r²SCAN predicts that Mn5FeCo6 (space group #65) has a mean atomic volume of 11.5 A^3/atom.
r2SCAN + SOC gives MnGe2O6 (space group P42/mnm) a spin magnetization μ₀M of 0.42 T.
r²SCAN gives Cu2ZnF8 (space group P21/c) a mean Cu on-site force constant of 498 N/m, a mean Zn on-site force constant of 167 N/m and a mean F on-site force constant of 150 N/m.
r²SCAN predicts that Li6Zn2P (space group #164) has a mean atomic volume of 13.9 A^3/atom.
GGA-PBEsol gives the neutral point defect V_Bi in KBiS2 (space group #164) (36-atom simulation cell, with respect to the elemental phases) (remark: doubtful) an energy of formation of 4.47 eV.
r2SCAN + SOC gives electrons in the conduction band of BaGa(BO3)F2 (space group #176) a max. power factor/τ (T = 300 K) of 2.9 ×10¹⁰ W/(m K² s), a max. power factor/τ (T = 600 K) of 8.0 ×10¹⁰ W/(m K² s) and a max. power factor/τ (T = 900 K) of 15 ×10¹⁰ W/(m K² s).
r²SCAN gives SrRhH5 (space group #57) an average QTAIM atomic volume of Sr of 17.9 Å³, an average QTAIM atomic volume of Rh of 17.3 Å³ and an average QTAIM atomic volume of H of 7.1 Å³.
r²SCAN gives Ti8NiAu3 (space group #123) an average QTAIM atomic volume of Ni of 18.0 Å³ and an average QTAIM atomic volume of Au of 23.2 Å³.
PBEsol, with HSE06's band energies gives chalcopyrite-type ZnGeP2 a weighted electron mobility μ(m*_DOS/me)^(3/2) of 380 cm² V⁻¹ s⁻¹ and a c-axis electron mobility (tetragonal, trigonal or hexagonal) of 490 cm² V⁻¹ s⁻¹.
r2SCAN+U predicts that SrThV2O6 (space group #11) has a shear modulus G of 79 GPa and a Young's modulus of elasticity of 206 GPa.
r²SCAN predicts that Hf3NbRu2 (space group P4/mmm) has a magnitude of the Ru quadrupole coupling constant of 13.5 MHz and a max. NQR freq. (Ru) of 4.06 MHz.
r2SCAN + SOC gives electrons in the conduction band of Sr2Pd3O8 (space group #166) (remark: The undoped crystal's own electrons and holes change the coefficient by 10 μV/K or more up to 10¹⁸ per cm³ at 600 K and up to 10¹⁹ at 900 K, and the second set's often at heavier doping and lower temperature too. Those values hang on the gap, and on giving electrons and holes the same relaxation time. r2SCAN usually makes a gap too narrow. HSE06 gives these bands a gap of 2.35 eV) a max. power factor/τ (T = 300 K) of 22 ×10¹⁰ W/(m K² s), a max. power factor/τ (T = 600 K) of 28 ×10¹⁰ W/(m K² s) and a max. power factor/τ (T = 900 K) of 30 ×10¹⁰ W/(m K² s).
r²SCAN predicts that AgMnO2 (space group #12) (+2% biaxial strain in (100), no Poisson relaxation) (remark: not the ground state) has a lowest optical phonon frequency at Γ (imaginary shown as negative) of 82.69 cm⁻¹.
r²SCAN predicts that the (210) surface of CaRhP (space group P213) has an E_surf of 1.24 J/m².
r2SCAN+rVV10 with HSE06 band edges gives the point defect Cr_Sn in BaAu2SnS4 (space group #20) (under the most favorable growth conditions for the defect) (remark: further charges may be stable) a formation energy at the VBM for charge state 0 of 1.28 eV, a formation energy at the VBM for charge state -1 of 2.06 eV and a formation energy at the VBM for charge state -2 of 3.65 eV.
r²SCAN predicts that Mg2RhGe (space group #194) has a shear modulus G of 57.0 GPa, a Young's modulus of elasticity of 143 GPa, a Poisson coefficient of 0.25, a D_calc of 5.38 g/cc, a bulk modulus B of 90.2 GPa and a universal elastic anisotropy (AU) of 0.29.
r²SCAN predicts that ordered Ni5Si0.5Ge0.5 (space group #2) has a DOS within ~0.4 eV of EF of 0.928 states/eV per atom, a spin polarization near EF of -48.75 % and a largest single-site spin moment (m_max) of 0.480 μB.
HSE06 + SOC gives hole transport in AgBi2InS5 (space group #36) a max. power factor/τ (T = 300 K) of 6.6 ×10¹⁰ W/(m K² s), a max. power factor/τ (T = 600 K) of 14 ×10¹⁰ W/(m K² s) and a max. power factor/τ (T = 900 K) of 18 ×10¹⁰ W/(m K² s).
HSE gives the Al_Mg–F_O pair in rock-salt MgO (remark: shallow levels aren't counted) a highest stable charge state of 2 e and a q_min (most negative stable charge) of 0 e.
HSE gives the point defect V_O in ordered Hf0.5Ti0.5O2 (space group #13) (4g site at (0.24, 0.08, 0.59)) (remark: further charges may be stable) a (1+/2+) CTL above the VBM of 3.60 eV, a (1+/2+) CTL below the CBM of 1.23 eV and a (0/1+) CTL above the VBM of 4.38 eV.
PET-OMat-S (machine-learned potential) gives C16 Zr2Ni a max. Γ phonon freq. (computed cell) of 205.8 cm⁻¹.
r2SCAN+rVV10 gives La (111) bonded to TaB (111) a work of separation (WoS) of 3.06 J/m², a work of adhesion Wad (at most 2γ_metal) of 1.70 J/m², a contact angle of 0 ° and a separation between the metal and substrate slabs of 2.31 angstrom.
r2SCAN+U+rVV10 gives K4Mn3SnCl12 (space group #229) a mean atomic volume of 26.9 A^3/atom.
r²SCAN predicts that CaAg4Al8 (space group I4/mmm) has a plasma frequency of 4.49 eV, a root-mean-square Fermi velocity of 7.57 ×10⁵ m/s, a figure of merit ρ0λ of 20.0 ×10⁻¹⁶ Ω m², a smallest principal plasma frequency of 4.45 eV, a maximum plasma frequency of 4.58 eV and a ρ × λ (best axis) of 19.0 ×10⁻¹⁶ Ω m².
r²SCAN gives NaLiGe4O9 (space group Pca21) a germanium 4s occupation number per atom of 0.6, an occupied Ge 4s band centre relative to the VBM of -7.53 eV, a germanium 4p occupation number per atom of 1.0, an occupied Ge 4p band centre relative to the VBM of -4.33 eV, an oxygen 2p occupation number per atom of 5.1 and an occupied O 2p band centre relative to the VBM of -2.46 eV.
r2SCAN+rVV10 with HSE06 band edges predicts that the point defect As_Ge in Ba2GeSb4S10 (space group #135) (under the most favorable growth conditions for the defect) has a formation energy at the VBM for charge state +1 of -0.62 eV, a formation energy at the VBM for charge state 0 of 0.78 eV and a formation energy at the VBM for charge state -1 of 1.70 eV.
BEEF-vdW gives Ta2Mo (space group #164) a C33 of 280.0 GPa, a C44 of 60.62 GPa, a ν_VRH of 0.382, a longitudinal wave velocity of the polycrystalline aggregate of 4.444 km s⁻¹, a polycrystalline transverse sound velocity of 1.942 km s⁻¹ and an elastic Debye temperature θD of 252.0 K.
r2SCAN+rVV10 gives La6Ge2TeSe3 (space group #12) a real part ε1 of the complex permittivity for 633 nm light of 4.7 and an imaginary part of the dielectric function at 633 nm of 7.3.
GGA-PBEsol gives CdZn2S3 (space group #156) (biaxial ε∥ = +1.6%, (11-20) plane) an a-axis length of 3.919 angstrom, a cell parameter along the c axis of 9.788 angstrom, a D_calc of 4.393 g/cc, an avg. NN distance rNN of 2.365 angstrom, a shortest S–neighbor distance in the first coordination shell of 2.328 angstrom and a maximum first-shell bond length around sulfur of 2.533 angstrom.
r²SCAN gives the (20-21) ScFeGe surface (space group #189) an E_surf of 1.60 J/m².
HSE06+BSE predicts that SrBi2Al2O7 (space group R32) has an EB of the lowest-lying direct exciton of 0.708 eV, an EX (lowest bright state) of 3.895 eV and a BSE refractive index at 589 nm of 2.049.
r²SCAN predicts that β-Y2Si2O7 (space group C2/m) has a large-polaron binding energy for holes of 400 meV and an electron polaron binding energy (Fröhlich model) of 163 meV.